Computed values

When Hf2Ni2Bi3 (space group R3m) is calculated with DFT (LDA), the formation energy is -0.27 eV per atom.
When a sheet of TaAsCl (space group R3m) (1 layer) is calculated with PBE+D3(BJ), the cleavage energy is 0.54 J/m².
When the Pt(111) surface under +2% strain at 350 °C and 10000 Pa is calculated with RPBE, the lowest exchange energy with the second layer is 0.00 eV and the barrier of OH + H is 0.30 eV.
When NaBaRhH₆ (space group #216) is calculated with DFT-r2SCAN, the electronic permittivity is 3.55, the lowest optical vibration at Γ is 106 cm⁻¹ and the highest vibration at Γ, with the longitudinal shift is 1900 cm⁻¹.
We ran PBEsol with the coupling to phonons on BaPdPbBi (space group Cmcm) and found that its Sommerfeld coefficient γ is 7.49 mJ/(mol K²).
When TiTaRu₂ (space group #123) is calculated with DFT (LDA), the formation energy is -0.52 eV per atom.
We ran r2SCAN+rVV10 on Ca₂SnO₄ (space group #55) and found that its formation energy is -2.80 eV per atom.
We ran DFT-PBEsol on AlB2-type YB₂ (space group #191) and found that its resistivity times mean free path, ρλ (in the basal plane) is 10.07 10⁻¹⁶ Ω m² and its resistivity times mean free path, ρλ (along c) is 14.27 10⁻¹⁶ Ω m².
When BaAuSn (space group #62) is calculated with DFT-r2SCAN, the formation energy is -0.75 eV per atom.
When BiTi₈O₇ (space group #65) is calculated with DFT-r2SCAN (remark: the magnetic order is undecided), the net magnetic moment is 0.06 μB per atom.
When a nanosheet of WSeTe (2L, θ = 0°, Te-over-hollow registry) is calculated with HSE06@PBE, the computed band gap is 1.39 eV.
When Cs₄CoO₂Te (space group #71) is calculated with r2SCAN+rVV10, the density is 3.32 g/cm³, the energy above competing phases is 177 meV/atom and the cohesive energy is 3.20 eV/atom.